Calculated properties

1. KRbAg2ZrTe4 (P2, #3): HSE06 mean Ag-site bond distance (CN = 4) 2.837 Å